DFT results

At the r2SCAN+rVV10 level, Sr2Sn2Bi (space group P4/mbm, tetragonal) shows a states at the Fermi level per eV per atom of its element (Sr 4d) of 0.19, a states at the Fermi level per eV per atom of its element (Sn 5s) of 0.022, a states at the Fermi level per eV per atom of its element (Sn 5p) of 0.30, a states at the Fermi level per eV per atom of its element (Bi 6s) of 0.043 and a states at the Fermi level per eV per atom of its element (Bi 6p) of 0.20.

According to r2SCAN shifted to the HSE06 gap + SOC, Tl2Ca3Br8 (space group C2/m) has a refractive index at 589 nm (along b) of 1.88, a refractive index at 589 nm (at 8° from c) of 1.88 and a refractive index at 589 nm (nearly perpendicular to the bc plane) of 1.92.

At the PBEsol level, CsBeAs (space group P-6m2, hexagonal) shows a calculated band gap of 0.68 eV.

According to r²SCAN, K2SrBe2F8 (space group R-3m, rhombohedral) has a calculated least direct gap of 8.44 eV.

At the r2SCAN+rVV10 level, ordered Hg0.5Zn0.5Te (space group Pna21, orthorhombic) shows a highest phonon frequency of 194 cm-1, a highest longitudinal phonon frequency at gamma of 194 cm-1, a mean phonon frequency of 106 cm-1, a Debye temperature of the mean phonon frequency of 203 K, a widest phonon gap of 21 cm-1 and a zero point energy of 19.7 meV/atom.

At the PBEsol level, Ru3Ge4 (space group C2/m, monoclinic) shows a density of states within about 0.2 eV of the Fermi level of 0.607 states/eV per atom.

At the r2SCAN+rVV10 level, SnS2O6F2 (space group P21/c, monoclinic) shows a bulk over shear modulus of 1.80, a longitudinal sound speed of 3.23 km/s, a transverse sound speed of 1.83 km/s, a mean sound speed of 2.03 km/s, a Debye temperature of 250 K and a minimum lattice thermal conductivity of 0.66 W/(m K).

At the r²SCAN level, the (010) Ca2NiWO6 surface (space group P21/c, monoclinic) (remark: with the H2O split) shows an adsorption energy of H2O on a metal or metalloid ion of -1.70 eV and an adsorption energy of CO on a metal or metalloid ion less that of H2O of 1.09 eV.

According to r²SCAN, RuPtAgAl3 (space group Amm2, orthorhombic) has a formation energy of -0.47 eV per atom.

According to PBEsol+DMFT, CsRbNbCl4Br2 (space group I-4m2, tetragonal) (+3% uniaxial strain along [001]) has a largest lasting moment of a d shell in the paramagnet of 0.926 μB and a largest instantaneous moment of a d shell of 1.612 μB.

According to r²SCAN, the (100) surface of Gd3BiTa12O36 (space group Cm) has a surface energy of 1.11 J/m².

At the r²SCAN level, Ti5S4 (space group I4/m, tetragonal) shows a permittivity at 633 nm (ε1) of -0.86 and a permittivity at 633 nm (ε2) of 16.

According to r2SCAN+U, LuFeO3 orthoferrite (at 300 K) has a frequency below which heat is carried in 100 nm grains (50%) of 75 cm-1 and a frequency below which heat is carried in 100 nm grains (90%) of 307 cm-1.

According to r2SCAN+rVV10, NbPd3(001) (I4/mmm) on top of SrS2(001) (I4/mcm) (remark: this method failed a lab check: work of separation) has a work of separation of 3.10 J/m².

At the r2SCAN+rVV10 level, Bi4HgS7 (space group Cm, monoclinic) shows an electrons per atom (filled shells, Bi 6s) of 2.0, a band centre from the valence band top (filled shells, Bi 6s) of -10.14 eV, an electrons per atom (filled shells, Bi 6p) of 2.2, an electrons per atom (filled shells, Hg 5d) of 9.9, a band centre from the valence band top (filled shells, Hg 5d) of -6.60 eV and an electrons per atom (filled shells, S 3p) of 4.7.

At the r2SCAN+rVV10 level, GaAsS4 (space group P21/c, monoclinic) shows a nearest neighbours (As–S) of 2.18 Å and a nearest neighbours (Ga–S) of 2.28 Å.

According to r²SCAN, Eu3Dy2Si3 (space group P4/mbm, tetragonal) (remark: 4f moments left out; the magnetic order is undecided) has a largest atomic moment of 7.01 μB, a magnetisation of 1.18 T, a size of the spin polarisation at Fermi level of 57 % and a lead of parallel spins over the best other order of 3 meV per magnetic atom.

At the HISS level, L12 TiPd3 (space group Pm-3m) (+0.75% biaxial strain in the (111) plane) shows a lowest optical phonon at the zone centre (negative if imaginary) of 114.4 cm⁻¹.

According to r2SCAN+rVV10, ScTeI (space group Pmmn) has a net magnetic moment of 0.00 μB per atom.

At the r²SCAN level, Sr2Y2CP2 (space group Cm) shows a formation energy of -1.07 eV per atom.

At the r2SCAN+rVV10 level, the (001) LiBa2N surface (space group P42/nmc, tetragonal) (top layer BaN, then Ba) shows a tensile surface stress averaged over directions of 0.8 N/m.

At the r2SCAN+rVV10 shifted to the HSE06 gap level, K4SrBr6 (space group R-3c, rhombohedral) shows an onset of direct absorption at 1 per μm of 5.55 eV, a calculated onset above band gap of 0.08 eV, an onset of direct absorption at 10 per μm of 6.35 eV, a direct absorption at 589 nm of 0.00 per μm and an efficiency of an ideal solar cell 0.5 μm thick by direct absorption of 0.0 %.

At the r²SCAN level, Zr3AlN (space group Cmcm, orthorhombic) shows a compliances at 0 K (S11) of 4.66 1/TPa, a compliances at 0 K (S22) of 5.81 1/TPa, a compliances at 0 K (S33) of 4.70 1/TPa, a compliances at 0 K (S12) of -1.62 1/TPa, a compliances at 0 K (S13) of -1.05 1/TPa and a compliances at 0 K (S23) of -1.40 1/TPa.

According to HSE06, Cs3Sn2Cl7 (space group I4/mmm, tetragonal) has a calculated band gap of 1.74 eV.

At the HSE06 level, Y4Fe4BC3 (space group I4mm, tetragonal) shows a formation energy of 0.14 eV per atom.

At the r2SCAN+rVV10 with HSE06 band edges level, PtO2/WSeS bilayer shows an electron barrier from the lower sheet into the upper of -0.730 eV.

According to r²SCAN, Cs2NaPO4 (space group P21/m) has an electron mass (at 26° from [10−1]) of 0.39 m_e, an electron mass (along b) of 0.43 m_e and an electron mass (at 8° from [101]) of 0.45 m_e.

According to r2SCAN+rVV10, Cs2PdAs2 (space group Cmcm, orthorhombic) has an energy above hull of 0.0 meV/atom, a cohesive energy of 3.08 eV/atom and a density of 5.23 g/cm³.

According to r²SCAN, AgIn2Ga2 (space group P4/mbm, tetragonal) has a mean Bader basin volume (Ag) of 22.1 Å³, a mean Bader basin volume (In) of 23.6 Å³ and a mean Bader basin volume (Ga) of 18.8 Å³.

According to MS-PBEl, K2Cd2OSe2 (space group C2/m, monoclinic) (-3% biaxial strain in the (010) plane) has an energy relative to the unstrained cell of 8.262 meV/atom and a mean in-plane stress, positive in tension of -1.613 GPa.

According to r²SCAN, NbFeRuAl (space group P4/nmm, tetragonal) has a net magnetic moment of 0.00 μB per atom.

At the r2SCAN+rVV10 and r2SCAN level, SnSb2Se5 (space group P1, triclinic) shows a strongest Raman line of 175 cm-1, a strongest Raman line percent of area of 14, a strongest Raman line efficiency of 4200 ×10⁻⁹ per cm per sr, a total Raman efficiency of 30000 ×10⁻⁹ per cm per sr and a mean electronic permittivity of 6.94.